At the r2SCAN meta-GGA level, RbYb(SO4)2 [P2/c] shows a hole mass (along c) of 8.7 m_e and a hole mass (along b) of 27 m_e.

At the r2SCAN+U level, MgVSi₂O₆ [C2/c] shows a bulk modulus of 124 GPa.

At the LAK level, Li2AgF3 [P-3m1] (at 3 GPa) (remark: doubtful: the cell isn't fully relaxed) shows a volume of 10 Å³/atom.

At the r2SCAN+rVV10 level, RaPb₂As₂ [R3̄m] shows an exfoliation energy of 29.9 meV/Å², an exfoliation energy of 101 meV/atom, a layer ionisation energy of 3.98 eV and a layer electron affinity of 3.13 eV.

At the r2SCAN meta-GGA level, Zn₃TiO₅ [Pca2₁] shows a density of 5.62 g/cm³, an energy above competing phases of 53 meV/atom and a cohesive energy of 4.74 eV/atom.

According to r2SCAN meta-GGA, Sr₄Au₃Bi [I4/mmm] has an interband ε2 (0.5 eV) of 17, an interband ε2 (0.75 eV) of 8.1, an interband ε2 (1 eV) of 8.2, an interband ε2 (1.25 eV) of 14, an interband ε2 (1.5 eV) of 12 and an interband ε2 (2 eV) of 18.

According to r2SCAN+rVV10, Co₂B₂O₃Se₃ [P1] has a formation energy of -1.4 eV/atom.

According to r2SCAN with HSE06 band edges, Li on Ca's site in Ca4AsPO [I4mm] (site 4b at 0 0.5 0.17, in the growth that favours it most) has a formation energy with Fermi level in mid gap of 0.21 eV.

According to r2SCAN+rVV10 shifted to the HSE06 gap, Tl₃US₄ [Cmmm] has a refractive index at 589 nm (along a) of 3.05, a refractive index at 589 nm (along b) of 3.26 and a refractive index at 589 nm (along c) of 3.12.

At the r2SCAN meta-GGA level, Li₂CeAgBi₂ [P3̄m1] shows a theoretical least direct gap of 0.64 eV.

At the r2SCAN meta-GGA level, ordered Mg₀.₈Cd₀.₂Te [I4̄m2] (remark: doubtful: two programs disagree under PBEsol) shows a mean linear thermal expansion coefficient at 300 K of 4.782 10⁻⁶/K.

At the HSE06 hybrid DFT level, N at the O position in glassy TeO₂ (mean over sites) (remark: this method failed its lab check; a learned potential made the glass) shows an effective correlation energy U (charge 0) of -1.03 eV.

At the r2SCAN meta-GGA level, Na₃Pt₄Ge₄ [I4̄3m] shows a wavelength (dip in reflectance) of 620 nm and a reflectance (dip in reflectance) of 42 %.

According to r2SCAN+rVV10, Y₂GaP₃ [P3m1] (remark: the magnetic order is undecided) has a magnetic moment of 0.0 μB/atom.

At the r2SCAN+rVV10 level, RbLiRuCl₆ [P312] shows a theoretical least direct gap of 0.39 eV.

At the r2SCAN+rVV10 level, BaAg₂SiSe₃S [P1] (remark: without LO-TO splitting) shows a highest zone-center phonon of 496 cm-1.

According to r2SCAN with HSE06 band edges, C at the O position in SnTaO₃ [C2] (site 4c at 0.14 0.03 0.33, in the growth that favours it most) has a formation energy with Fermi level in mid gap of 3.75 eV.

At the r2SCAN meta-GGA level, β-YF₃ shows a thermal pressure at 300 K (a) of 5.0 MPa/K, a thermal pressure at 300 K (b) of 4.6 MPa/K and a thermal pressure at 300 K (c) of 4.8 MPa/K.

At the r2SCAN meta-GGA level, Y₂Ir₄GaSn₃ [P4̄m2] (remark: metallic, and in good metals electrons carry most of the heat) shows a longitudinal sound speed of 3.87 km/s and a minimum lattice thermal conductivity of 0.47 W/(m K).

At the r2SCAN meta-GGA level, Pd8AlSb2 [C2/m] shows an absorption of a small sphere in water (400 to 700 nm) of 21 μm²/μm³ and an absorption of a small sphere in water (700 to 1350 nm) of 5.7 μm²/μm³.

In the lab, Al2O3 (sapphire, R-3c) shows a defect level above the valence band of 0.7 eV (single crystal, for Mg, 220 to 300 K, acceptor, thermal energy to free trapped hole, compensated crystals after UV excitation, thermal recombination kinetics). According to HSE06 hybrid DFT, Mg at the Al position in Al₂O₃ [Pna2₁] (site 4a at 0.18 0.66 0.01) (remark: further charges may be stable) has a transition level above valence band (0/-1) of 1.04 eV and a transition level below conduction band (0/-1) of 5.96 eV.

According to r2SCAN+rVV10, Cs₂TlAsBr₆ [Fm3̄m] has a distance to the next valence band of 1.97 eV.

According to r2SCAN meta-GGA, TaW [Fd3̄m] has a mean linear thermal expansion (1000 K) of 6.0 ppm/K and a mean linear thermal expansion (1300 K) of 6.1 ppm/K.

According to r2SCAN+rVV10, the (001) surface plane of Sr₂CdBi₂ [Cmc2₁] (remark: may be polar) has a surface energy of 0.6 J/m2.

At the r2SCAN+U, at the ground state's structure level, Sr₂LaAlO₅ [Fmmm] shows an estimated depth of Ce³⁺'s 5d level below the conduction band of 0.50 eV.

According to r2SCAN meta-GGA, Sr2Ag(PO4)2 [C2/m] has a rms displacement along one axis at 0 K (Ag) of 0.039 Å, a rms displacement along one axis at 0 K (Sr) of 0.042 Å, a rms displacement along one axis at 0 K (P) of 0.043 Å and a rms displacement along one axis at 0 K (O) of 0.061 Å.

At the r2SCAN meta-GGA level, Cu₂Au₅Zn [I4/mmm] shows a unscreened plasma energy of free electrons of 7.69 eV, a least unscreened plasma energy over polarisations of 7.60 eV, a plasmonic quality −ε1/ε2 at 633 nm of 2.0, a sunlight absorbed by an opaque piece of 22 %, a daylight through a 10 nm film of 45 % and a width of hyperbolic range of 0.00 eV.

At the r2SCAN, against HSE06's band edges level, Cu at the Sc position in Sc₂GeO₅ [C2/c] shows a defect's donor level, below the conduction-band bottom of 5.42 eV, a defect's acceptor level, above the valence-band top of 2.30 eV and a defect's deepest level, from the nearer band edge of 2.30 eV.

According to DFT (PBEsol), Sc₂SbTe [Pmmn] has a density of states within about 0.2 eV of the Fermi level of 0.496 states/eV per atom, a shear modulus (Hill average) of 40.82 GPa, a Young's modulus (Hill average) of 102.5 GPa, a Poisson's ratio (Hill average) of 0.256, a longitudinal speed of sound in a polycrystal of 4.694 km/s and a transverse speed of sound in a polycrystal of 2.688 km/s.

At the G₀W₀@r2SCAN level, Ti₂Ta₂O₉ [C2/c] (start: r²SCAN) shows a least direct gap by G0W0 from r2SCAN of 4.03 eV and an excess of the least direct gap over the band gap by G0W0 from r2SCAN of 0.00 eV.

According to DFT (PBEsol), MgGa₂PbN₄ [Pmm2] (remark: without LO-TO splitting) has a highest zone-center phonon of 649 cm-1.

According to r2SCAN meta-GGA, La₃Zn₃Sn₂ [Cmcm] has a volume of 27 Å³/atom.